Computed values

Task: estimate the r2SCAN result for Bi2AuPuO8 [P-1].
Answer: unit cell volume 177.7 Å³ and number of formula units Z 1

Q: What does SevenNet-l3i5 (machine-learned potential) give for Ti2GeO6 [C222, #21]?
A: The conventional cell volume is 346.0 Å³ and the number of formula units Z is 2.

Q: What does PBEsol give for rutile titanium dioxide [P4_2/mnm, #136]?
A: The volume of the conventional unit cell is 62.11 Å³ and the number of formula units Z is 2.

Task: estimate the vdW-DF3-opt1 result for LaBr2 [R3m].
Answer: volume of the conventional unit cell (hexagonal axes) 292.5 Å³, number of atoms in the cell 9 and volume per atom 32.50 Å³

Task: estimate the LDA result for cubic calcium metasilicate perovskite.
Answer: unit cell volume (Z = 1) 44.46 Å³

Task: estimate the PBEsol result for Si5Ge3 [Cm].
Answer: volume of the unit cell (16 atoms) 351.7 Å³ and volume per atom 21.98 Å³

Q: What does r²SCAN+D3(BJ) give for NbOBr2I [C2/m]?
A: The cell volume is 559.5 Å³ and the number of atoms in the cell is 20.

Q: What does r²SCAN+rVV10 give for FrLaS2 (francium lanthanum sulfide) [R-3m, #166]?
A: The unit cell volume (hexagonal axes, 12 atoms) is 397.1 Å³.